crystal  space group  functional  edge ratio ν<sub>high</sub>/ν<sub>low</sub> of the lowest-lying vibrational band gap predicted by an ML potential (1 for a gapless spectrum)  E<sub>ZP</sub> (ML potential) [meV per atom]  vibrational entropy at 298 K by a learned potential [J/(mol K)]
strontium bismuth oxide (Sr<sub>3</sub>BiO<sub>5</sub>)  #1  PET-MAD, harmonic, on a structure that the potential relaxed and DFT didn't  1.04  47.4  243.9
NiSnSb<sub>2</sub>S<sub>6</sub>  #12  PET-OMat, harmonic, on a structure that the potential relaxed and DFT didn't  1  31.4  353
lanthanum bismuth ruthenium oxide (LaBiRuO<sub>5</sub>)  #14  PET-OMat, harmonic, on a structure that the potential relaxed and DFT didn't  1.03  51.9  198.4
rubidium platinum arsenide (Rb<sub>2</sub>PtAs<sub>2</sub>)  #63  a learned potential, harmonic, on a structure that the potential relaxed and DFT didn't  1.27  20.2  230.5
intermetallic ZrNbAl  #194  PET-MAD, harmonic, on a structure that the potential relaxed and DFT didn't  1.47  37.6  87.6
Sr<sub>3</sub>SnOSe<sub>4</sub>  #29  PET-MAD, harmonic, on a structure that the potential relaxed and DFT didn't  1.3  28.1  345.6
AlSnAsO<sub>4</sub>  #26  PET-MAD, harmonic, on a structure that the potential relaxed and DFT didn't  1  68.1  135.8
beta-AgVO3  Cm  a learned potential, harmonic, on a structure that the potential relaxed and DFT didn't  1  64.2  120.5